First-principles data

Task: estimate the r²SCAN+rVV10 result for hexagonal La6NiSb2 (space group P-62m).
Answer: density of states at the Fermi level 0.83 per eV per atom

Task: estimate the r²SCAN result for orthorhombic La2AuZn5 (space group Cmcm).
Answer: Zn–Zn nearest-neighbor distance 2.52 Å, minimum Au–Zn interatomic distance 2.62 Å and minimum La–Zn interatomic distance 3.15 Å

Q: What does DFT-LDA give for rhombohedral BTeF (space group R3m)?
A: The lowest optical phonon frequency at Γ (imaginary shown as negative) is 182.8 cm^-1.

Q: What does r²SCAN+D3(BJ) give for a neutral Cu-on-Nb antisite defect in tetragonal NbPd6Cu (space group P4/mmm) (32 atoms per supercell, pure elements as reference)?
A: The defect formation energy is 2.11 eV.

Task: estimate the r²SCAN result for orthorhombic LaNi2Au3 (space group Imm2).
Answer: reflectance (λ = 450 nm) 44 %, reflectance (λ = 550 nm) 54 %, reflectance (λ = 633 nm) 57 % and reflectance (λ = 650 nm) 57 %

Q: What does r²SCAN give for hexagonal CaPdSn (space group P-62m)?
A: The bare intraband plasma frequency ħω_p is 4.02 eV, the minimum Drude plasma frequency over polarization directions is 3.65 eV, the energy of the lowest-lying plasmon is 12.74 eV, the localised surface plasmon Q factor (−ε1/ε2) for 633 nm light is 0.26, the solar absorptance of an opaque sample is 42 % and the T_vis of a 10 nm film is 32 %.

Q: What does r²SCAN give for cubic Sr3Pd4Ga4 (space group I-43m)?
A: The ε″ (interband, 0.5 eV) is 81, the ε″ (interband, 0.75 eV) is 85, the ε″ (interband, 1 eV) is 46, the ε″ (interband, 1.25 eV) is 26, the ε″ (interband, 1.5 eV) is 21 and the ε″ (interband, 2 eV) is 7.1.

Q: What does r²SCAN give for trigonal TlBa2IrTa2O9 (space group P-3m1)?
A: The cell volume per atom is 13.3 Å^3/atom.

Q: What does HSE06 with spin–orbit coupling give for holes in rhombohedral KPt2Se3 (space group R-3m)?
A: The thermopower S with 1e+18 carriers/cm³ at 300 K is 584 μV K⁻¹, the thermopower S with 1e+19 carriers/cm³ at 300 K is 387 μV K⁻¹, the thermopower S with 1e+20 carriers/cm³ at 300 K is 200 μV K⁻¹ and the thermopower S with 1e+21 carriers/cm³ at 300 K is 66 μV K⁻¹.

Task: estimate the r²SCAN result for Pd5InGe (space group P4/mmm).
Answer: C_abs/V of a small sphere in water (400–700 nm) 18 μm²/μm³ and C_abs/V of a small sphere in water (700–1350 nm) 4.6 μm²/μm³

Task: estimate the r²SCAN+rVV10 result for Y8BTe3Se3 (space group R-3m).
Answer: product of resistivity and electron mean free path along the least favourable axis 50.8 ×10⁻¹⁶ Ω m²

Q: What does WC give for K2PdF3Cl (space group Amm2)?
A: The calculated band gap Eg is 1.19 eV.

Q: What does r²SCAN+rVV10 give for tetragonal Ga2AsP(100) [zincblende (110)] with a cubic Fe4N(110) overlayer?
A: The shortest distance across the interface is 2.31 Å and the dipole-induced potential shift at the interface is -0.81 eV.

Q: What does r²SCAN give for tetragonal Hf2ZrAg (space group P4/mmm)?
A: The Hf-5d N(EF) per eV per Hf atom is 0.92, the Zr-4d N(EF) per eV per Zr atom is 0.44 and the Ag-4d N(EF) per eV per Ag atom is 0.042.

Task: estimate the DD-RSH-CAM result for a H interstitial in tetragonal InAlN2 (space group I-42d).
Answer: (+1/0) CTL above the VBM 2.88 eV and (+1/0) CTL below the CBM 0.03 eV

Task: estimate the Boltzmann equation in r²SCAN result for rhombohedral TlIO3 (space group R3m) (temperature: 300).
Answer: average phonon linewidth-to-frequency ratio at 300 K from the Boltzmann transport equation with r2SCAN 33.07 %